rhombohedral Mg4Se3S in No. 160 by r2SCAN+rVV10 => hole mass in the heaviest direction 18.3 mₑ, holes' distance to the next band at their edge 0.00 eV, holes' least distance to the next band, among the states near their edge 0.00 eV, distance from the holes' edge to the other spin's 0.00 eV
orthorhombic MgZnS2 in No. 33 by r2SCAN+rVV10 => hole mass in the heaviest direction 1.74 mₑ, holes' distance to the next band at their edge 0.00 eV, holes' least distance to the next band, among the states near their edge 0.00 eV, distance from the holes' edge to the other spin's 0.00 eV